Simulation summary

HSE06+SOC run on hexagonal boron nitride [P-6m2, hexagonal], hole-type charge carriers finished: Seebeck coefficient at 300 K and a carrier concentration of 1e+18 cm⁻³ = 719 uV/K, Seebeck coefficient at 300 K and a carrier concentration of 1e+19 cm⁻³ = 521 uV/K, Seebeck coefficient at 300 K and a carrier concentration of 1e+20 cm⁻³ = 322 uV/K, Seebeck coefficient at 300 K and a carrier concentration of 1e+21 cm⁻³ = 121 uV/K